Calculated properties

- Y$_7$CoCl$_{12}$ (R$\bar{3}$): r²SCAN+rVV10 net magnetic moment μ 0.00 μB/atom
- YIr(CN)$_4$ (I4/m): r2SCAN meta-GGA atomic volume 17.1 Å³/atom
- NaGeO(AsO$_4$) (C2/c): r2SCAN meta-GGA per-atom electron population of the occupied Ge(4s) states 0.6, occupied Ge 4s band center relative to the valence band maximum -8.12 eV, per-atom electron population of the occupied Ge(4p) states 1.0, occupied Ge 4p band center relative to the valence band maximum -5.18 eV, per-atom electron population of the occupied As(4s) states 0.5, occupied As 4s band center relative to the valence band maximum -9.11 eV
- AgCuHgGeSe4 (I-4), electrons: r²SCAN + SOC (remark: The undoped crystal's own electrons and holes change the coefficient by 10 μV/K or more up to 10¹⁸ per cm³ at 300 K, up to 10¹⁹ at 600 K and up to 10¹⁹ at 900 K, and the second set's often at heavier doping and lower temperature too. Those values hang on the gap, and on giving electrons and holes the same relaxation time. r2SCAN can close a real gap) Seebeck coefficient at 600 K and a carrier concentration of 1e+18 cm⁻³ -63 μV K⁻¹, Seebeck coefficient at 600 K and a carrier concentration of 1e+19 cm⁻³ -95 μV K⁻¹, Seebeck coefficient at 600 K and a carrier concentration of 1e+20 cm⁻³ -96 μV K⁻¹
- TaNi$_2$Te$_2$ (Pnma): r2SCAN meta-GGA ρ 8.84 g/cm^3, ΔE vs. competing phases 12 meV atom⁻¹, atomization energy per atom 4.75 eV/atom, N(E$_F$) 0.49 per eV per atom
- La$_2$AgAu$_3$Zn$_4$ (P$\bar{4}$m2): r2SCAN meta-GGA ρλ along the worst axis 27.0 ×10⁻¹⁶ Ω m²
- SrMgAu$_2$Ga$_2$ (P$\bar{3}$m1): r2SCAN meta-GGA formation energy -0.64 eV/atom
- Ba$_2$InSbSe$_5$ (Cmc2$_1$), tin substitutional on indium: HSE06 hybrid DFT (remark: further charges may be stable; By its imaginary polar vibration the perfect crystal would distort at 0 K, and these numbers are for the undistorted form) (-1/+1) charge transition level above the VBM 1.17 eV, (-1/+1) charge transition level below the CBM 0.31 eV
- SrAl$_2$C$_2$ (P$\bar{3}$m1), (0001)-plane biaxial strain: +1.6%: DFT (PBEsol) calculated E$_g$^dir 1.356 eV
- rock-salt CdTe (Fm$\bar{3}$m): MS-B86bl calculated bandgap 0.00 eV; vs experiment: CdTe (F-43m): band gap = 1.45 eV (bulk)
- Ni(111) coating on C54-type TiSi$_2$(001): r²SCAN+rVV10 (remark: this method failed its lab check) work of separation W$_{sep}$ 4.62 J m⁻², work of adhesion W$_{ad}$ (at most 2γ_metal) 4.62 J m⁻², Young's contact angle 30 degrees
- P63/mmc Lu(0001) on Fm-3m Au(111): r²SCAN+rVV10 work of separation W$_{sep}$ 3.90 J m⁻², shortest interfacial contact distance 2.70 Å, CPD -1.63 eV